{"compound": "NaCu₃ZrTeSeS₂", "space_group": "Cm, monoclinic", "method": "HSE06 hybrid DFT", "unit-cell volume [Å³]": 416.1, "number of atoms in the cell": 18}
{"compound": "HfNb₃Mn₄", "space_group": "P4/mmm, tetragonal", "method": "r2SCAN meta-GGA", "volume of the conventional unit cell (Z = 1) [Å³]": 115.8}
{"compound": "BaCaF₂Br₂", "space_group": "P4mm, tetragonal", "method": "MS1", "unit cell volume [Å³]": 138.8, "number of formula units Z": 1}
{"compound": "Y₂Sc₂InN₅", "space_group": "Immm, orthorhombic", "method": "r2SCAN meta-GGA", "volume of the unit cell (20 atoms) [Å³]": 260.9}
{"compound": "Mg2SiGeSe6", "space_group": "R3", "method": "GGA-PBEsol", "volume of the unit cell (hexagonal axes, 30 atoms) [Å³]": 647.6}
{"compound": "CuAg7Cd4", "space_group": "P-3m1", "method": "PBE+D4", "unit-cell volume [Å³]": 224.6, "number of atoms in the cell": 12}
{"compound": "PbSi₆C₄Ge₃", "space_group": "R3m, rhombohedral", "method": "DFT-LDA", "unit cell volume (hexagonal axes) [Å³]": 613.2, "number of formula units Z": 3}
{"compound": "Mo₆RuAl", "space_group": "Pm3̄, cubic", "method": "r²SCAN+SOC", "volume of the conventional unit cell [Å³]": 121.8, "number of formula units Z": 1}
{"compound": "chalcopyrite CuGaSe2", "space_group": "I-42d", "method": "optB88-vdW", "unit-cell volume [Å³]": 362.7, "number of formula units Z": 4}
{"compound": "Ge2Sb3O10", "space_group": "C2/m", "method": "GGA-PBEsol", "unit cell volume [Å³]": 361.2, "number of formula units Z": 2}
{"compound": "InTe", "space_group": "Pnnm, orthorhombic", "method": "DFT-LDA", "volume of the unit cell [Å³]": 235.8, "number of formula units Z": 4}
{"compound": "Ba3CaMg2", "space_group": "P4/mmm", "method": "AM05", "cell volume [Å³]": 262.6, "number of formula units Z": 1}